Simulation summary

TPSS gives wurtzite GeC (space group P63mc) (at 1.5 GPa) a volume of 12 Å³ per atom.